compound, symmetry, system, theory, result
ordered Sr0.75Ca0.25Au, "Im-3m, cubic", -, r2SCAN, elastic stiffness constant C11 72.1 GPa; elastic stiffness constant C12 32.9 GPa; elastic stiffness constant C44 20.1 GPa
K2ZnHfO4, "I-4, tetragonal", -, r2SCAN, average volume per atom 17 Å³ per atom
ZrVAs, "Pnma, orthorhombic", -, r2SCAN, D_calc 7.20 g/cm³; energy above the lowest-energy combination of other phases 6 meV/atom; cohesive energy Ec 5.38 eV atom⁻¹; electronic DOS g(EF) 0.26 per eV per atom
Tl2CuHgBr6, "C2/m, monoclinic", -, r2SCAN+rVV10, E_above_hull 27 meV/atom; cohesive energy Ec 2.51 eV atom⁻¹; D_calc 6.26 g/cm³; DFT+SOC formation energy -0.620 eV atom⁻¹
Sc3Sn7, "Cmmm, orthorhombic", -, r2SCAN, Im ε_inter at ħω = 0.5 eV 123; Im ε_inter at ħω = 0.75 eV 71; Im ε_inter at ħω = 1 eV 58; Im ε_inter at ħω = 1.25 eV 44; Im ε_inter at ħω = 1.5 eV 38; Im ε_inter at ħω = 2 eV 26
Cu(OH)Cl, P21/c, -, r2SCAN+U+rVV10, Weiss constant θ -56 K
RbCuGa2Cl8, P-3, -, r2SCAN+rVV10, mh* (ab plane) 37 m_0; c-axis hole effective mass 27 m_0
NbRu4Al3, "Cmmm, orthorhombic", +0.8% isotropic strain within the (100) plane, PET-MAD-S 1.6 (machine-learned potential), average volume per atom 14 Å³ per atom